{"compound": "tetragonal ScZnZr₂", "space_group": "P4mm", "method": "r2SCAN", "Bader partial charge averaged over Sc sites [e]": 1.24, "Bader partial charge averaged over Zr sites [e]": 0.14, "Bader partial charge averaged over Zn sites [e]": -1.39}
{"compound": "orthorhombic Co₅Ni", "space_group": "Amm2", "method": "r2SCAN", "Bader partial charge averaged over Co sites [e]": 0.03, "Bader partial charge averaged over Ni sites [e]": -0.17}
{"compound": "tetragonal Ca₂O₂₀PoSi₈", "space_group": "I422", "method": "r2SCAN", "Bader partial charge averaged over Ca sites [e]": 1.64, "Bader partial charge averaged over Si sites [e]": 3.35, "Bader partial charge averaged over Po sites [e]": 2.74, "Bader partial charge averaged over O sites [e]": -1.64}
{"compound": "BaIr2Sn2", "space_group": "P4/nmm", "method": "r2SCAN", "Bader partial charge averaged over Ba sites [e]": 1.29, "Bader partial charge averaged over Ir sites [e]": -1.17, "Bader partial charge averaged over Sn sites [e]": 0.52}